Calculations on Sn4IrHf in P4/nbm with PBEsol yield a total magnetic moment per atom of 0.00 μB per atom.
Calculations on GaNb4ScSi3 in Pc with PBEsol, Reuss's bound at 300 K yield a Reuss lower bound on the bulk modulus at T = 300 K from GGA-PBEsol of 164.2 GPa.
Calculations on PtLa2BaO5 in P4/mbm with r2SCAN yield a crystal density of 8.08 g cm⁻³, an energy above the convex hull of competing phases of -42 meV per atom and a cohesive energy Ec of 6.21 eV atom⁻¹.
Calculations on Hf2LiAsS3 in P21/m with r2SCAN yield a V/N of 21.6 Å³/atom.
With r2SCAN, we obtain for TlYI4 in P-62m a total magnetic moment per atom of 0.00 μB per atom.
With r²SCAN+rVV10, we obtain for Tl3PO4 in Imm2 a crystal density of 8.31 g cm⁻³ and a cohesive energy Ec of 4.41 eV atom⁻¹.
Calculations on MoMn2Na2N4 in I-42m with r2SCAN yield a maximum on-site magnetic moment of 3.70 μB, a magnetization of 0.00 T and an energy gain of the FM state over the most stable alternative spin configuration of -252 meV per magnetic atom.
With PET-OMAD-S+D3(BJ) (machine-learned potential), we obtain for AlSc2YN4 in Cccm a bulk modulus of 207 GPa.
Calculations on Li3Ba in Fm-3m with PBE (remark: doubtful: it includes the strain energy of another functional's geometry) yield a ΔE_mix vs. Im-3m Ba and Im-3m Li of 117.7 meV per atom.
With r2SCAN, we obtain for ErPO4 in I41/amd a total (electronic + ionic) dielectric constant of 8.4.
Calculations on Al4Mo2Er in I4/mmm with r2SCAN yield a crystal density of 6.51 g cm⁻³, an energy above the convex hull of competing phases of 3 meV per atom and a density of states at the Fermi level of 0.44 per eV per atom.
Calculations on BaKSb in P63/mmc with PBE yield a V/N of 39.5 Å³/atom.
With PBEsol, we obtain for Ba4Sn2TiRuO12 in I4/mmm a total magnetic moment per atom of 0.10 μB per atom.
With PBEsol, we obtain for Al2InNAs2 in I-4m2 (remark: without LO-TO splitting) a highest optical phonon frequency at Γ of 433 1/cm.
With PBE, we obtain for Al4PtBaSi2 in P4/mmm a formation energy from the elements of -0.57 eV atom⁻¹.
With r2SCAN, we obtain for H-phase AlTi2N an ab-plane electron-phonon resistivity at 300 K of 16.13 μΩ-cm, a ρph(300 K) along c of 24.26 μΩ-cm, an electron-phonon interaction constant lambda of 0.282 and an electron mean free path at 300 K of 8.206 nm. Experimentally, it has a resistivity of 35.002 μΩ cm (MAX phase, polycrystal, conductivity of a pellet) and a resistivity of 25 μΩ cm (MAX phase, 300 K, residual resistivity ratio 8.5).